Calculated properties

## TiAs<sub>2</sub>O<sub>7</sub> (C2/c), Ho incorporated on the Ti sublattice
r²SCAN with HSE06 band edges results
remark: further charges may be stable; 4f levels left out
(−1/0) acceptor level above the valence band: 1.16 eV
(−1/0) acceptor level below the conduction band: 3.42 eV